Simulation summary

With r²SCAN+U, we obtain for NiCo2ReO6 in R3 a net magnetic moment of 3.0 μB per formula unit.
Calculations on Ba2Mg(BO3)2 in R-3m with r2SCAN meta-GGA yield a net magnetic moment of 0.00 μB per formula unit.
With r2SCAN meta-GGA, we obtain for VFe5 in Cmmm (remark: doubtful; another spin order may be lower) a net magnetic moment of 10.23 μB per formula unit.
With WC, we obtain for CoAg2Cu in P4/mmm (remark: another spin order may be lower) a net magnetic moment of 1.79 μB per formula unit.
Calculations on AuSc2Si2 in I4/mmm, No. 139 with GGA-PBE yield a net magnetic moment of 0.00 μB per formula unit.
With r²SCAN+D4, we obtain for Sc2BiSe3Br3 in P2_1/m, No. 11 a net magnetic moment of 0.00 μB per formula unit.
With r2SCAN meta-GGA, we obtain for PaF5 in Cmc21 a net magnetic moment of 0.00 μB per formula unit.
Calculations on InFe2HfSb in I4mm, No. 107 with GGA-PBE yield a net magnetic moment of 0.00 μB per formula unit.
Calculations on V2Cu5O10 in P2_1/c, No. 14 with r2SCAN meta-GGA yield a net magnetic moment of 1.00 μB per formula unit.
With WC, we obtain for BiPdHo in F-43m, No. 216 (remark: doubtful: the run may have ended in a false, metastable or unconverged electronic or spin state; other calculations of this phase find no net moment) a net magnetic moment of 4.00 μB per formula unit.
Calculations on Ni6SnMn in P4/mmm, No. 123 with rSCAN (remark: another spin order may be lower) yield a net magnetic moment of 5.77 μB per formula unit.
With r²SCANh, we obtain for TiZrBa2O6 in Fm-3m, No. 225 a net magnetic moment of 0.00 μB per formula unit.
Calculations on LaBiV2O7 in Imma with r2SCAN meta-GGA (remark: another spin order may be lower) yield a net magnetic moment of 1.02 μB per formula unit.
With r2SCAN meta-GGA, we obtain for Ir2LaGe7 in Cmmm, No. 65 a net magnetic moment of 0.00 μB per formula unit.
Calculations on CoRh in P-6m2, No. 187 with GGA-PBE yield a net magnetic moment of 2.46 μB per formula unit.
With r2SCAN meta-GGA, we obtain for MnAgYO4 in Pbcm, No. 57 (remark: another spin order may be lower) a net magnetic moment of 3.00 μB per formula unit.
Calculations on BiAuRb2 in Cmcm, No. 63 with r²SCAN+rVV10 yield a net magnetic moment of 0.00 μB per formula unit.
With GGA-PBE, we obtain for Zr2V3Fe9P7 in P-6 (remark: another spin order may be lower) a net magnetic moment of 8.0 μB per formula unit.
Calculations on BaIn in Cmcm with GGA-PBEsol yield a net magnetic moment of 0.00 μB per formula unit.
Calculations on MnCu2LiCl6 in C2/c, No. 15 with r²SCAN+U yield a net magnetic moment of 4.0 μB per formula unit.
With HSE06 hybrid DFT, we obtain for FeMnF4 in Cmmm, No. 65 (remark: another spin order may be lower) a net magnetic moment of 1.00 μB per formula unit.
With r2SCAN meta-GGA, we obtain for Ca3NiIrO6 in R-3c (remark: another spin order may be lower) a net magnetic moment of 1.00 μB per formula unit.
With r2SCAN meta-GGA, we obtain for Pu2TlF8 in C2/m, No. 12 a net magnetic moment of 9.00 μB per formula unit.
With r2SCAN meta-GGA, we obtain for Tl5Au2Tc in C2/m, No. 12 a net magnetic moment of 0.00 μB per formula unit.